DFT results

Hole carriers in Ti2SrO5 (#63) was studied in HSE06 with spin–orbit coupling, where its thermopower at 900 K for a doping level of 1e+18 cm⁻³ equals 753 μV/K, its thermopower at 900 K for a doping level of 1e+19 cm⁻³ equals 555 μV/K, its thermopower at 900 K for a doping level of 1e+20 cm⁻³ equals 357 μV/K and its thermopower at 900 K for a doping level of 1e+21 cm⁻³ equals 170 μV/K. Within HSE06 with spin–orbit coupling, hole carriers in Sn2Ni2NbSc (#160) is found to have a thermopower at 900 K for a doping level of 1e+18 cm⁻³ of -150 μV/K, a thermopower at 900 K for a doping level of 1e+19 cm⁻³ of 55 μV/K, a thermopower at 900 K for a doping level of 1e+20 cm⁻³ of 332 μV/K and a thermopower at 900 K for a doping level of 1e+21 cm⁻³ of 165 μV/K. Hole carriers in SnAu2BaSeS3 (#1) was studied in r²SCAN with spin–orbit coupling (remark: The undoped crystal's own electrons and holes change the coefficient by 10 μV/K or more up to 10¹⁸ per cm³ at 900 K, and the second set's often at heavier doping and lower temperature too. Those values hang on the gap, and on giving electrons and holes the same relaxation time. r2SCAN usually makes a gap too narrow. HSE06 gives these bands a gap of 1.42 eV), where its thermopower at 900 K for a doping level of 1e+18 cm⁻³ equals 560 μV/K, its thermopower at 900 K for a doping level of 1e+19 cm⁻³ equals 389 μV/K, its thermopower at 900 K for a doping level of 1e+20 cm⁻³ equals 199 μV/K and its thermopower at 900 K for a doping level of 1e+21 cm⁻³ equals 56 μV/K. Within r²SCAN with spin–orbit coupling, holes in Sr2Mg(BO3)2 (R-3m) is found to have a thermopower at 900 K for a doping level of 1e+18 cm⁻³ of 703 μV/K, a thermopower at 900 K for a doping level of 1e+19 cm⁻³ of 505 μV/K, a thermopower at 900 K for a doping level of 1e+20 cm⁻³ of 309 μV/K and a thermopower at 900 K for a doping level of 1e+21 cm⁻³ of 136 μV/K. Within r²SCAN with spin–orbit coupling, hole carriers in VCu3O4 (#121) (remark: The undoped crystal's own electrons and holes change the coefficient by 10 μV/K or more up to 10²⁰ per cm³ at 600 K and up to 10²⁰ at 900 K, and the second set's often at heavier doping and lower temperature too. Those values, of which some even have their sign reversed, hang on the gap, and on giving electrons and holes the same relaxation time. r2SCAN usually makes a gap too narrow. HSE06 gives these bands a gap of 1.79 eV) is found to have a thermopower at 900 K for a doping level of 1e+18 cm⁻³ of -209 μV/K, a thermopower at 900 K for a doping level of 1e+19 cm⁻³ of -196 μV/K, a thermopower at 900 K for a doping level of 1e+20 cm⁻³ of 80 μV/K and a thermopower at 900 K for a doping level of 1e+21 cm⁻³ of 243 μV/K. Hole carriers in GaSe2 (#1) was studied in r²SCAN with spin–orbit coupling (remark: The undoped crystal's own electrons and holes change the coefficient by 10 μV/K or more up to 10¹⁸ per cm³ at 900 K, and the second set's often at heavier doping and lower temperature too. Those values hang on the gap, and on giving electrons and holes the same relaxation time. r2SCAN usually makes a gap too narrow. HSE06 gives these bands a gap of 1.57 eV), where its thermopower at 900 K for a doping level of 1e+18 cm⁻³ equals 357 μV/K, its thermopower at 900 K for a doping level of 1e+19 cm⁻³ equals 519 μV/K, its thermopower at 900 K for a doping level of 1e+20 cm⁻³ equals 328 μV/K and its thermopower at 900 K for a doping level of 1e+21 cm⁻³ equals 144 μV/K. Conduction electrons in Mo2ScAgO8 (#164) was studied in HSE06 with spin–orbit coupling, where its thermopower at 900 K for a doping level of 1e+18 cm⁻³ equals -822 μV/K, its thermopower at 900 K for a doping level of 1e+19 cm⁻³ equals -623 μV/K, its thermopower at 900 K for a doping level of 1e+20 cm⁻³ equals -425 μV/K and its thermopower at 900 K for a doping level of 1e+21 cm⁻³ equals -226 μV/K. Within HSE06 with spin–orbit coupling, hole carriers in Rb2SeCl6 (#225) is found to have a thermopower at 900 K for a doping level of 1e+18 cm⁻³ of 778 μV/K, a thermopower at 900 K for a doping level of 1e+19 cm⁻³ of 580 μV/K, a thermopower at 900 K for a doping level of 1e+20 cm⁻³ of 381 μV/K and a thermopower at 900 K for a doping level of 1e+21 cm⁻³ of 177 μV/K.